At the r2SCAN level, Ga<sub>4</sub>AuPtY<sub>2</sub> in Amm2 shows a bulk modulus of 112 GPa.
According to r2SCAN, RhZrCa in P4/nmm has a bulk modulus of 65 GPa.
At the PBEsol level, Al<sub>2</sub>Pt<sub>3</sub>Ca in P6/mmm shows a bulk modulus of 148 GPa.
At the r2SCAN level, DyS<sub>2</sub> in P4/nmm shows a bulk modulus of 100 GPa.
At the r²SCAN+rVV10 level, SmKTe<sub>2</sub> in R-3m shows a bulk modulus of 31 GPa.
At the r2SCAN level, Ru<sub>2</sub>La<sub>3</sub> in R-3c shows a bulk modulus of 42 GPa.
At the r2SCAN level, ScNi2Rh in P4/mmm shows a bulk modulus of 169 GPa.
According to r2SCAN, GaSc<sub>2</sub>YC in P4/mmm has a bulk modulus of 98 GPa.
At the r²SCAN+rVV10 level, CuTiPS5 in P-1 shows a bulk modulus of 26 GPa.
According to r²SCAN+U, V<sub>2</sub>P<sub>3</sub>O<sub>10</sub> in P2<sub>1</sub>/m has a bulk modulus of 123 GPa.
According to r²SCAN+rVV10, SnTiPbO<sub>6</sub> in Pca2<sub>1</sub> has a bulk modulus of 182 GPa.
According to r2SCAN, Ru<sub>2</sub>MgSrO<sub>8</sub> in P-3m1 has a bulk modulus of 60 GPa.